Simulation summary

Crystal & Symmetry & Method & Remark & Result \\
\hline
Li8LaSi4 & I4/mmm & PBE & - & total spin moment 0.00 μB per formula unit \\
Y$_{3}$AlSb$_{4}$ & Pmn2$_{1}$, orthorhombic & r2SCAN+rVV10 & - & net magnetic moment 0.00 μB/formula unit \\
Sr$_{2}$Mn$_{2}$OSe$_{2}$F$_{2}$ & I4/mmm, tetragonal & r2SCAN & - & net moment 0.00 μB/formula unit \\
CuTi$_{2}$O$_{2}$(PO$_{4}$)$_{2}$ & P2$_{1}$/c, monoclinic & r2SCANh & the magnetic order is undecided & total magnetization per formula unit 1.00 Bohr magnetons \\
BaMgSi & P4/nmm, tetragonal & r2SCAN+rVV10 & - & net magnetic moment 0.00 μB per formula unit \\
CaMn$_{2}$O$_{4}$ & Pbcn, orthorhombic & r2SCAN+U & - & total spin moment 0.00 μB per formula unit \\
TaNb3Co8Al4 & Pm-3m & LAK & another spin order may be lower & total spin moment per formula unit 8.0 μB \\
Hf$_{2}$NbFe$_{8}$Al & P3m1, trigonal & r2SCAN & - & total magnetic moment per formula unit 14.87 μB \\
GaSi$_{5}$ & Imm2, orthorhombic & r2SCAN & - & magnetic moment 0.00 μB per formula unit \\
EuMg$_{2}$Ag$_{4}$ & I4/mmm, tetragonal & PBEsol & another spin order may be lower & total spin moment 6.98 μB/formula unit \\
Y$_{2}$Sc$_{5}$Ni$_{3}$ & Cmc2$_{1}$, orthorhombic & r2SCAN & - & net moment 0.00 μB/formula unit \\
LiAuO$_{2}$ & I4$_{1}$22, tetragonal & PBE & - & net magnetic moment 0.00 μB per formula unit \\
YMoN$_{3}$ & C2/c, monoclinic & r2SCAN+rVV10 & - & net magnetic moment 0.00 μB per formula unit \\
KNiAsO4·H2O & Pmn21 & r2SCAN+U & - & net magnetic moment 0.00 μB per formula unit \\
Ba$_{2}$VO$_{4}$ & I4/mmm, tetragonal & PBEsol & other calculations of this phase find no net moment & total spin moment 0.78 μB/formula unit \\
Th$_{3}$Pt$_{3}$As$_{4}$ & I-43d, cubic & PBE & - & total magnetic moment 0.00 μB per formula unit \\
ZnV$_{7}$O$_{17}$ & C2/m, monoclinic & r2SCAN+U & the magnetic order is undecided & total magnetic moment per formula unit 3.0 μB \\
Sr$_{3}$EuMg$_{4}$Bi$_{8}$ & Amm2, orthorhombic & PBEsol & another spin order may be lower & magnetic moment 6.81 μB/formula unit \\
Zn$_{2}$MnO$_{3}$ & Cmc2$_{1}$, orthorhombic & HSE06+D3 & - & magnetic moment 0.00 μB/formula unit \\
HoIrPtSi2 & P4/nmm & r2SCAN & 4f moments left out & total spin moment 0.00 μB/formula unit \\
NiRhTaO$_{6}$ & P4$_{2}$nm, tetragonal & r2SCAN+U & - & total magnetic moment 0.00 μB/formula unit \\
Y2NiMnO6 & C2/m & r2SCAN+U & - & magnetic moment per formula unit 5.0 μB \\
NbFe$_{4}$Pd & F-43m, cubic & WC & - & net moment 7.11 μB/formula unit \\
NiCo8S8 & Fm-3m & r2SCAN & - & total magnetization per formula unit 0.00 Bohr magnetons \\